DFT results

When holes in SrBr2 (Pnma) is calculated with HSE06 with spin–orbit coupling, the maximum PF/τ at 300 K is 11 ×10¹⁰ W/(m K² s) and the maximum PF/τ at 600 K is 18 ×10¹⁰ W/(m K² s).

When the (0001) facet of Al1 Ru3 Sc4 (R-3m) (outermost layer Sc, subsurface Ru) is calculated with r²SCAN, the work function φ is 3.2 eV.

We ran r²SCAN on Ga2 Pt1 Ti3 (P4/mmm) and found that its unscreened Drude plasma frequency ħω_p is 3.69 eV, its smallest eigenvalue of the unscreened plasma frequency tensor is 2.48 eV, its position of the lowest plasmon resonance is 14.34 eV, its solar absorptance α_s (opaque) is 45 %, its fraction of daylight transmitted by a 10-nm-thick film is 22 % and its hyperbolic window width is 0.00 eV.

When As2 Co2 K1 (I4/mmm) is calculated with PET-OMat-S (machine-learned potential) (remark: without LO-TO splitting), the highest optical phonon frequency at Γ is 303 cm-1.

We ran HSE on Ba4Ge3O10 (I4/mmm) (-0.75% uniaxial strain along [110]) and found that its calculated direct band gap is 2.308 eV, its strain energy E_s is 0.606 meV per atom and its tension-positive uniaxial stress is -2.002 GPa.

When Mg2InTaO6 (R3) (at 300 K) is calculated with r²SCAN, the lattice thermal conductivity along the a axis is 8.5 W m-1 K-1, the κ_L,b is 8.5 W m-1 K-1 and the κ_L,c is 9.0 W m-1 K-1.

When monolayer PdSe2/Nb (100) is calculated with r²SCAN+rVV10 (remark: the sheet didn't stay whole), the energy per unit area to separate the interface into unrelaxed slabs is 6.289 J m-2, the out-of-plane spacing between the 2D layer and the electrode is 1.491 Å, the work function Φ of the contact is 3.631 eV and the E_vac(with sheet) − E_vac(without sheet) is 1.599 eV.

We ran r²SCAN+rVV10 on a face-centered cubic Pt (111)/monoclinic Cu2SiS3 (010) junction and found that its minimum distance across the interface d_min is 2.25 Å and its interface dipole potential is 0.842 eV.

When Au1 Nb1 (P2_1/m) is calculated with HSE, the lowest q = 0 optical phonon frequency ν_opt (minus sign if imaginary) is 50.39 cm-1.

We ran r²SCAN with spin–orbit coupling on conduction electrons in O25 P6 Si5 (R-3) and found that its S (600 K, doping 1e+18 cm⁻³) is -506 μV K⁻¹, its S (600 K, doping 1e+19 cm⁻³) is -310 μV K⁻¹ and its S (600 K, doping 1e+20 cm⁻³) is -133 μV K⁻¹.

When Ag6 Mg2 Zn1 (P4_2/mnm) is calculated with r²SCAN, the silver 4d density of states at the Fermi energy per eV per silver atom is 0.028 and the zinc 3d density of states at the Fermi energy per eV per zinc atom is 0.004.

We ran PET-OMat-S (machine-learned potential) on a neutral Se antisite on the Te site (site 1 of 2) in ordered ZnS0.375Se0.375Te0.25 (P3m1) (48-atom host supercell, chemical potentials taken from the elemental phases) and found that its formation enthalpy is -0.7 eV.